We ran r²SCAN on ordered NiIn$_{0.5}$Ga$_{0.5}$ in P6$_3$/mmc and found that its per-atom electron population of the occupied Ga(4s) states is 1.2, its E$_F$-referenced center of mass of the occupied Ga 4s partial DOS is -6.86 eV, its per-atom electron population of the occupied Ga(4p) states is 2.3 and its E$_F$-referenced center of mass of the occupied Ga 4p partial DOS is -4.07 eV.
When W$_2$Ti$_2$Si$_3$Ge in Pm is calculated with mBEEF, the electronic DOS in a window of about ±0.2 eV centered on the Fermi energy is 0.459 states/eV per atom.
We ran r2SCAN+SOC on the (100) surface of SrRuSn3 in I4mm (7.2 Å film) and found that its electron work function is 3.94 eV.
We ran r²SCAN on intermetallic SrAgAl$_4$ in Cmcm and found that its mean Sr Bader volume is 18.2 Å3, its mean Ag Bader volume is 29.4 Å3 and its mean Al Bader volume is 18.8 Å3.
When Y2Zn in I4/mcm is calculated with HSE06, the calculated band gap is 0.00 eV.
We ran r²SCAN on InTaSe$_2$ (indium tantalum selenide) in P$\bar{6}$m2 and found that its shear modulus is 23.7 GPa, its E is 61.2 GPa, its Poisson coefficient is 0.29, its theoretical density is 7.89 g/cc, its bulk modulus is 48.3 GPa and its universal anisotropy factor A$_U$ is 5.9.
When Sn on the Bi site in Sr$_2$BiScO$_6$ (strontium bismuth scandium oxide) in P2$_1$/c (optimal growth conditions for forming the defect) is calculated with r2SCAN with HSE06 band edges, the defect formation energy of the +3 charge state for E$_F$ at the valence band edge is 1.18 eV, the defect formation energy of the +1 charge state for E$_F$ at the valence band edge is 0.70 eV, the defect formation energy of the 0 charge state for E$_F$ at the valence band edge is 1.06 eV and the defect formation energy of the -1 charge state for E$_F$ at the valence band edge is 2.05 eV.
We ran r²SCAN on α-zinc diphosphide and found that its EFG tensor eigenvalue V$_{zz}$ for Zn is -1.90 ×10²¹ V/m², its asymmetry parameter of the electric field gradient at Zn is 0.57, its magnitude of e²qQ/h at the Zn site is 5.60 MHz and its max. NQR freq. (Zn) is 1.59 MHz.
When CuS2 on InGaP2(001) is calculated with r²SCAN, the specific interfacial energy is -0.56 J m⁻².
We ran HSE06 on a pair made of P on the Si site and Ti on the Si site in 4H-carborundum and found that its E$_b$ for P$_{Si}^{1+}$ + Ti$_{Si}^{0}$ → (P$_{Si}$–Ti$_{Si}$)$^{1+}$ (> 0 is attractive) is 0.03 eV and its E$_b$ for P$_{Si}^{1+}$ + Ti$_{Si}^{1-}$ → (P$_{Si}$–Ti$_{Si}$)$^{0}$ (> 0 is attractive) is 0.60 eV.
When CuPN2 in I-42d (+1.6% uniaxial strain along [001]) is calculated with LDA, the calculated band gap is 1.91 eV.
We ran r2SCAN + spin-orbit coupling on WC-type NbN in P-6m2 (remark: The undoped crystal's own electrons and holes change the coefficient by 10 μV/K or more up to 10²⁰ per cm³ at 300 K, up to 10²¹ at 600 K and up to 10²¹ at 900 K, and the second set's often at heavier doping and lower temperature too. Those values hang on the overlap, and on giving electrons and holes the same relaxation time. r2SCAN can close a real gap. HSE06 gives these bands no gap) and found that its n$_i$ at room temperature is 3.6e+20 cm^-3, its n$_i$ at 600 K is 4.2e+20 cm^-3 and its n$_i$ at 900 K is 5.2e+20 cm^-3.